| Compound | Space group | Theory | Result |
|---|---|---|---|
| SnPd5Mg2 | Pbam | r2SCAN | unit-cell volume (16 atoms) 253.0 Å³ |
| Zr5MgN6 | C2/m | r2SCAN+rVV10 | volume of the conventional unit cell 281.8 Å³; number of atoms in the cell 24 |
| Mg4ZnO5 | I4/m | PBEsol | unit cell volume 188.5 Å³; number of formula units Z 2; volume per atom 9.424 Å³ |
| BaTiGe3O9 | P-6c2 | r2SCAN | conventional cell volume 411.6 Å³; number of formula units Z 2 |
| PaC | P63/mmc | r2SCAN+rVV10 | unit-cell volume (Z = 2) 75.52 Å³ |
| InPd6Mg | P4/mmm | r2SCAN+D3(BJ)-ATM | conventional cell volume 123.5 Å³; number of formula units Z 1 |
| Na3Fe2PdO6 | C2/m | r2SCAN+U | volume of the conventional unit cell 261.8 Å³; number of formula units Z 2 |
| Ni9Ti2Y | R-3m | HISS | volume of the unit cell (hexagonal axes) 449.6 Å³; number of atoms in the cell 36; volume per atom 12.49 Å³ |
| HgCd2SeS2 | Cmc21 | HSE06+D3 | unit cell volume 616.1 Å³; number of atoms in the cell 24; volume per atom 25.67 Å³ |
| VAlNaO4 | Cmc21 | r2SCAN+U | volume of the unit cell 264.6 Å³; number of formula units Z 4 |
| SrCaSiS4 | Pnma | r2SCAN | cell volume 742.0 Å³; number of formula units Z 4; volume per atom 26.50 Å³ |
| L10 PtMn | - | r2SCAN | cell volume V 29.38 Å³; number of formula units Z 1 |
| Ni | Fm-3m | PBE | unit-cell volume 43.44 Å³; number of atoms in the cell 4 |
| ZnCdBaSb2 | Pnma | HSE06+D3 | unit-cell volume 561.6 Å³; number of formula units Z 4 |
| MgAlSe2I | P2/m | PBE+D3(BJ) | unit cell volume (5 atoms) 136.1 Å³ |
| Sc8Se6Te3S3 | P2/m | HSE06+D3 | cell volume (20 atoms) 510.3 Å³; volume per atom 25.51 Å³ |
| Co3Sc2Si5 | Ibam | r2SCAN | cell volume (40 atoms) 542.8 Å³ |
| C10H4Cl4N2O2 | C2/c | LDA | volume of the unit cell (Z = 4) 1058 Å³ |
| Ba2Sr2BeO5 | I-42m | r2SCAN | cell volume (Z = 16) 2712 Å³ |
| alpha-CsCl | Pm-3m | AM05 | volume of the unit cell 71.61 Å³; number of atoms in the cell 2; volume per atom 35.81 Å³ |
| C20H32CoN10O8 | P-1 | r2SCAN+rVV10 | unit cell volume (Z = 1) 639.0 Å³ |
| GdAu2Pb | Fm-3m | PBEsol | cell volume V (Z = 4) 353.0 Å³; volume per atom 22.06 Å³ |
| Sc3SbSe2Te4 | R3m | HSE06+D3(BJ) | cell volume (hexagonal axes, 30 atoms) 807.9 Å³ |
| Ca4AsSeSCl | I-4m2 | LDA | cell volume V (16 atoms) 379.4 Å³; volume per atom 23.71 Å³ |